Calculations on YAu4Bi (F-43m) with r²SCAN yield a colour CIELAB (L*) of 83, a colour CIELAB (a*) of -2, a colour CIELAB (b*) of 6 and a colour CIELAB (C*) of 6.

Calculations on BaAu<sub>5</sub>Ga<sub>3</sub> (Cmcm, #63) with r²SCAN yield a colour CIELAB (L*) of 83, a colour CIELAB (a*) of 1, a colour CIELAB (b*) of 6 and a colour CIELAB (C*) of 6.

With r²SCAN, we obtain for Ca<sub>2</sub>PtAs<sub>2</sub> (C2/m, #12) a colour CIELAB (L*) of 69, a colour CIELAB (a*) of -1, a colour CIELAB (b*) of 2 and a colour CIELAB (C*) of 2.

Calculations on Ba<sub>3</sub>In<sub>4</sub>Sn<sub>4</sub> (Immm, #71) with r²SCAN yield a colour CIELAB (L*) of 79, a colour CIELAB (a*) of 3, a colour CIELAB (b*) of -4 and a colour CIELAB (C*) of 5.